Computed values

Ca3LaAs3 [R3c]; DFT-r2SCAN; computed minimum direct band gap: 1.37 eV
Au2MnZrSe4 [Fmm2]; optPBE-vdW; CBM effective mass: 0.28 m_0
Y6PtZn5 [Cmmm]; DFT-r2SCAN; density of states at the Fermi energy: 0.69 per eV per atom
ordered Ba0.5Sr0.5InSn [P6_3/mmc], 119Sn Mössbauer spectrum; DFT-r2SCAN; tin isomer shift referenced to SnO2 or CaSnO3: 2.04 mm/s; quadrupole splitting (QS) at the Sn site: 0.83 mm/s; principal EFG component Vzz at the Sn site: -10.0 ×10²¹ V/m²; EFG asymmetry parameter η at the Sn site: 0.00